Computed values

r²SCAN gives LaRuIn$_2$ (space group Cmcm) (remark: metallic, and in good metals electrons carry most of the heat) a bulk/shear modulus ratio of 3.11, a speed of sound (longitudinal) of 3.60 km s⁻¹, a transverse acoustic velocity of 1.71 km s⁻¹, a mean sound velocity v$_m$ of 1.92 km s⁻¹, a Debye characteristic temperature of 200 K and a lower limit of lattice thermal conductivity of 0.48 W m-1 K-1. r²SCAN gives Sc$_{12}$Ni$_6$Au (space group Im$\bar{3}$) (remark: metallic, and in good metals electrons carry most of the heat) a bulk/shear modulus ratio of 2.95, a speed of sound (longitudinal) of 4.87 km s⁻¹, a transverse acoustic velocity of 2.36 km s⁻¹, a mean sound velocity v$_m$ of 2.65 km s⁻¹, a Debye characteristic temperature of 297 K and a lower limit of lattice thermal conductivity of 0.76 W m-1 K-1.